Within r2SCANh, monoclinic BiScO3 (bismuth scandium oxide) in C2/c is found to have a conventional cell volume (40 atoms) of 548.4 Å³. zircon-type TmCrO4 was studied in HSE06, where its conventional cell volume (24 atoms) equals 303.4 Å³ and its volume per atom equals 12.64 Å³. monoclinic C7H8N2O2 in Cc was studied in rVV10, where its conventional cell volume (Z = 4) equals 673.8 Å³. Ga5PAs4 in I-4 was studied in PBEsol, where its conventional cell volume equals 442.2 Å³, its number of formula units Z equals 2 and its volume per atom equals 22.11 Å³. cubic GdNi4In in F-43m was studied in r²SCAN, where its conventional cell volume equals 344.6 Å³, its number of atoms in the cell equals 24 and its volume per atom equals 14.36 Å³. AlB2-type yttrium diboride in P6/mmm was studied in HSE06, where its conventional cell volume (3 atoms) equals 36.05 Å³ and its volume per atom equals 12.02 Å³. α-thallium metal was studied in PBEsol, where its conventional cell volume (2 atoms) equals 57.34 Å³ and its volume per atom equals 28.67 Å³. Within TPSS, orthorhombic LaAgPdAu in Pmmm is found to have a conventional cell volume of 83.66 Å³ and a number of atoms in the cell of 4.